Computed values

Q: What does PET-OMat-S (machine-learned potential) give for SrNbIr (P4/nmm)?
A: The conventional cell volume is 155.9 Å³ and the number of atoms in the cell is 6.

Task: estimate the r2SCAN+U result for Ca4TiO5 (R-3, #148).
Answer: unit cell volume (hexagonal axes) 2390 Å³ and number of formula units Z 18